[HSE] Ag2BeCl4 [I-42m, No. 121]: computed bandgap = 3.72 eV